Q: What does r²SCANh give for orthorhombic thallium copper tin sulfide (Tl$_2$Cu$_2$SnS$_4$) in Ibam (at the r²SCAN equilibrium geometry)?
A: The computed minimum direct band gap is 1.46 eV.

Task: estimate the r2SCAN result for SrMnNiP2 in I-4m2.
Answer: R(450 nm) 36 %, R(550 nm) 42 %, R(633 nm) 36 % and R(650 nm) 35 %